Calculated properties

## In3SbS6 [P21/m, monoclinic]
r2SCAN+rVV10 results
principal component of the electric field gradient at the antimony site: -15.3 ×10²¹ V/m²
asymmetry parameter of the electric field gradient at Sb: 0.04
size of the Sb NMR quadrupolar coupling CQ: 201 MHz
highest NQR transition frequency for Sb: 60.4 MHz

## Ti2MnCoPt2Al2 [P-4m2]
DFT-r2SCAN results
principal component of the electric field gradient at the titanium site: -0.67 ×10²¹ V/m²
asymmetry parameter of the electric field gradient at Ti: 0.82
size of the Ti NMR quadrupolar coupling CQ: 3.99 MHz
highest NQR transition frequency for Ti: 0.794 MHz
asymmetry parameter of the electric field gradient at Mn: 0.00

## La2Sb2TeS [P4mm, tetragonal]
r2SCAN+rVV10 results
principal component of the electric field gradient at the sulfur site: -2.19 ×10²¹ V/m²
asymmetry parameter of the electric field gradient at S: 0.00
size of the S NMR quadrupolar coupling CQ: 3.68 MHz
highest NQR transition frequency for S: 1.84 MHz

## Fr2GeAs2 [Ibam, orthorhombic]
r2SCAN+rVV10 results
principal component of the electric field gradient at the arsenic site: -22.2 ×10²¹ V/m²
asymmetry parameter of the electric field gradient at As: 0.75
size of the As NMR quadrupolar coupling CQ: 167 MHz
highest NQR transition frequency for As: 91.2 MHz

## CuRhYLa [Amm2, orthorhombic]
DFT-r2SCAN results
principal component of the electric field gradient at the rhodium site: 6.04 ×10²¹ V/m²
asymmetry parameter of the electric field gradient at Rh: 0.66
principal component of the electric field gradient at the copper site: -4.52 ×10²¹ V/m²
asymmetry parameter of the electric field gradient at Cu: 0.03
size of the Cu NMR quadrupolar coupling CQ: 24.0 MHz
highest NQR transition frequency for Cu: 12.0 MHz

## Y6CO5 [C2/m, monoclinic]
DFT-r2SCAN results
principal component of the electric field gradient at the carbon site: -0.07 ×10²¹ V/m²
asymmetry parameter of the electric field gradient at C: 0.43

## MgBa2O3 [C2/c, monoclinic]
DFT-r2SCAN results
principal component of the electric field gradient at the magnesium site: 0.82 ×10²¹ V/m²
asymmetry parameter of the electric field gradient at Mg: 0.82
size of the Mg NMR quadrupolar coupling CQ: 3.94 MHz
highest NQR transition frequency for Mg: 1.07 MHz

## NaFeNbS3 [P21/m]
DFT-r2SCAN results
principal component of the electric field gradient at the niobium site: -1.99 ×10²¹ V/m²
asymmetry parameter of the electric field gradient at Nb: 0.19
size of the Nb NMR quadrupolar coupling CQ: 15.4 MHz
highest NQR transition frequency for Nb: 2.56 MHz

## Ni4Sc2YSi4 [Immm, orthorhombic]
DFT-r2SCAN results
principal component of the electric field gradient at the yttrium site: 2.00 ×10²¹ V/m²
asymmetry parameter of the electric field gradient at Y: 0.20
principal component of the electric field gradient at the scandium site: -1.34 ×10²¹ V/m²
asymmetry parameter of the electric field gradient at Sc: 0.87
size of the Sc NMR quadrupolar coupling CQ: 7.13 MHz
highest NQR transition frequency for Sc: 1.40 MHz

## SnKRbSe3 [P-1, triclinic]
r2SCAN+rVV10 results
principal component of the electric field gradient at the rubidium site: -3.17 ×10²¹ V/m²
asymmetry parameter of the electric field gradient at Rb: 0.80
size of the Rb NMR quadrupolar coupling CQ: 10.2 MHz
highest NQR transition frequency for Rb: 5.63 MHz
principal component of the electric field gradient at the potassium site: 0.65 ×10²¹ V/m²
asymmetry parameter of the electric field gradient at K: 0.48

## PtFeTi2 [P4/mmm, tetragonal]
DFT-r2SCAN results
principal component of the electric field gradient at the titanium site: 0.06 ×10²¹ V/m²
asymmetry parameter of the electric field gradient at Ti: 0.00
size of the Ti NMR quadrupolar coupling CQ: 0.330 MHz
highest NQR transition frequency for Ti: 0.071 MHz
principal component of the electric field gradient at the iron site: 1.99 ×10²¹ V/m²
asymmetry parameter of the electric field gradient at Fe: 0.00

## MgHfB4 [Immm]
DFT-r2SCAN results
principal component of the electric field gradient at the magnesium site: 0.73 ×10²¹ V/m²
asymmetry parameter of the electric field gradient at Mg: 0.79
size of the Mg NMR quadrupolar coupling CQ: 3.50 MHz
highest NQR transition frequency for Mg: 0.958 MHz
principal component of the electric field gradient at the hafnium site: -10.0 ×10²¹ V/m²
asymmetry parameter of the electric field gradient at Hf: 0.92

## Sn2Pd2Mg [Pmmn, orthorhombic]
DFT-r2SCAN results
principal component of the electric field gradient at the magnesium site: -0.94 ×10²¹ V/m²
asymmetry parameter of the electric field gradient at Mg: 0.81
size of the Mg NMR quadrupolar coupling CQ: 4.51 MHz
highest NQR transition frequency for Mg: 1.23 MHz

## AgSrP [I41md, tetragonal]
DFT-r2SCAN results
principal component of the electric field gradient at the strontium site: -2.50 ×10²¹ V/m²
asymmetry parameter of the electric field gradient at Sr: 0.56
size of the Sr NMR quadrupolar coupling CQ: 18.4 MHz
highest NQR transition frequency for Sr: 2.99 MHz
principal component of the electric field gradient at the silver site: 24.7 ×10²¹ V/m²
asymmetry parameter of the electric field gradient at Ag: 0.00

## C7H10FO7PS [P-1, triclinic]
r2SCAN+rVV10 results
principal component of the electric field gradient at the fluorine site: 27.3 ×10²¹ V/m²
asymmetry parameter of the electric field gradient at F: 0.20

## TaCrO4 [C2/m, monoclinic]
r2SCAN+U results
principal component of the electric field gradient at the chromium site: -1.14 ×10²¹ V/m²
asymmetry parameter of the electric field gradient at Cr: 0.69
size of the Cr NMR quadrupolar coupling CQ: 4.12 MHz
highest NQR transition frequency for Cr: 2.21 MHz
principal component of the electric field gradient at the tantalum site: -5.99 ×10²¹ V/m²
asymmetry parameter of the electric field gradient at Ta: 0.33

## UTlO3 [Pm-3m, cubic]
r2SCAN+U results
principal component of the electric field gradient at the thallium site: 0.00 ×10²¹ V/m²
principal component of the electric field gradient at the uranium site: 0.00 ×10²¹ V/m²
principal component of the electric field gradient at the oxygen site: 1.27 ×10²¹ V/m²
asymmetry parameter of the electric field gradient at O: 0.00
size of the O NMR quadrupolar coupling CQ: 0.785 MHz
highest NQR transition frequency for O: 0.236 MHz

## HfInAgTe3 [Cmcm, orthorhombic]
r2SCAN+rVV10 results
principal component of the electric field gradient at the silver site: 2.06 ×10²¹ V/m²
asymmetry parameter of the electric field gradient at Ag: 0.63
principal component of the electric field gradient at the indium site: 1.77 ×10²¹ V/m²
asymmetry parameter of the electric field gradient at In: 0.51
size of the In NMR quadrupolar coupling CQ: 33.0 MHz
highest NQR transition frequency for In: 5.39 MHz

## Fe3BO3F3 [P63/m, hexagonal]
r2SCAN+U results
principal component of the electric field gradient at the oxygen site: -5.77 ×10²¹ V/m²
asymmetry parameter of the electric field gradient at O: 0.92
size of the O NMR quadrupolar coupling CQ: 3.57 MHz
highest NQR transition frequency for O: 0.957 MHz
principal component of the electric field gradient at the fluorine site: -5.34 ×10²¹ V/m²
asymmetry parameter of the electric field gradient at F: 0.33

## ScSr8 [I4/mmm, tetragonal]
DFT-r2SCAN results
principal component of the electric field gradient at the scandium site: -2.28 ×10²¹ V/m²
asymmetry parameter of the electric field gradient at Sc: 0.00
size of the Sc NMR quadrupolar coupling CQ: 12.1 MHz
highest NQR transition frequency for Sc: 2.60 MHz

## Ti2Hf3Ge3 [P63/mcm, hexagonal]
DFT-r2SCAN results
principal component of the electric field gradient at the hafnium site: -12.3 ×10²¹ V/m²
asymmetry parameter of the electric field gradient at Hf: 0.50
size of the Hf NMR quadrupolar coupling CQ: 1002 MHz
highest NQR transition frequency for Hf: 209 MHz
principal component of the electric field gradient at the titanium site: -1.06 ×10²¹ V/m²
asymmetry parameter of the electric field gradient at Ti: 0.00

## GaCrRu2 [P4/mmm, tetragonal]
DFT-r2SCAN results
principal component of the electric field gradient at the ruthenium site: -2.15 ×10²¹ V/m²
asymmetry parameter of the electric field gradient at Ru: 0.13
size of the Ru NMR quadrupolar coupling CQ: 23.9 MHz
highest NQR transition frequency for Ru: 7.14 MHz
principal component of the electric field gradient at the chromium site: -2.14 ×10²¹ V/m²
asymmetry parameter of the electric field gradient at Cr: 0.36

## C14H20Cl4N2O4U [P-1, triclinic]
r2SCAN+rVV10 results
principal component of the electric field gradient at the nitrogen site: 1.83 ×10²¹ V/m²
asymmetry parameter of the electric field gradient at N: 0.45
size of the N NMR quadrupolar coupling CQ: 0.902 MHz
highest NQR transition frequency for N: 0.777 MHz
principal component of the electric field gradient at the uranium site: 73.5 ×10²¹ V/m²
asymmetry parameter of the electric field gradient at U: 0.04

## RuCrCaP2 [I-4m2, tetragonal]
DFT-r2SCAN results
principal component of the electric field gradient at the calcium site: -1.76 ×10²¹ V/m²
asymmetry parameter of the electric field gradient at Ca: 0.00
size of the Ca NMR quadrupolar coupling CQ: 1.74 MHz
highest NQR transition frequency for Ca: 0.373 MHz
principal component of the electric field gradient at the chromium site: 1.82 ×10²¹ V/m²
asymmetry parameter of the electric field gradient at Cr: 0.00